[PBE0] LiSrBO3 (space group P2_1/c): cell volume V (24 atoms) = 283.4 Å³, volume per atom = 11.81 Å³
[DFT-r2SCAN] Rb3Ga13As10 (space group Pm-3): cell volume V = 1257 Å³, number of formula units Z = 2, volume per atom = 24.17 Å³
[DFT-r2SCAN] Na4P2O7 (space group P1): cell volume V (13 atoms) = 170.4 Å³, volume per atom = 13.11 Å³
[PET-OMat-S (machine-learned potential)] HfWTi2O8 (space group Cmmm): cell volume V = 278.6 Å³, number of atoms in the cell = 24, volume per atom = 11.61 Å³
[DFT-HSE06] MoGeSi (space group P-62m): cell volume V = 134.0 Å³, number of formula units Z = 3
[rev-vdW-DF2] Sn4S3Se (space group Amm2): cell volume V = 397.5 Å³, number of atoms in the cell = 16
[MACE-MPA-0 (machine-learned potential)] CdPb3 (space group Pm-3m): cell volume V = 118.7 Å³, number of atoms in the cell = 4
[DFT-PBEsol] strontium zincate (space group R-3m): cell volume V (hexagonal axes) = 221.1 Å³, number of atoms in the cell = 12
[DFT-PBEsol] Sc3PSe2 (space group C2/c): cell volume V = 460.8 Å³, number of atoms in the cell = 24, volume per atom = 19.20 Å³
[DFT-PBEsol] Mn2InGe (space group P4/mmm): cell volume V = 56.67 Å³, number of atoms in the cell = 4
[DFT (LDA)] Al3BSbAs3 (space group Amm2): cell volume V = 339.2 Å³, number of formula units Z = 2
[r2SCANh] Cu24AsP7Se16S16 (space group Cm): cell volume V = 2410 Å³, number of atoms in the cell = 128